crystal  symmetry  functional  result
Cd5ZnSSe5  #146  WC  unit cell volume (hexagonal axes) 947.5 Å³; number of formula units Z 3; volume per atom 26.32 Å³
Cd2ZnS2Te  #8  MACE-MPA-0 (machine-learned potential)  unit cell volume (12 atoms) 329.7 Å³
Rb4CeTb3S8  #166  r²SCAN+rVV10  cell volume V (hexagonal axes) 1332 Å³; number of formula units Z 3
Li2MgSiSe4  #31  r2SCAN  conventional cell volume (Z = 2) 377.9 Å³
LaInSe2  Amm2  r2SCAN  volume of the conventional unit cell 212.8 Å³; number of formula units Z 2
Mo4AlGeC2  P-6m2  r2SCAN  unit cell volume (8 atoms) 106.2 Å³
fluorite CaF2  -  PBEsol  conventional cell volume (12 atoms) 159.8 Å³; volume per atom 13.32 Å³
Li3Bi  #71  PBEsol  cell volume 146.7 Å³; number of atoms in the cell 8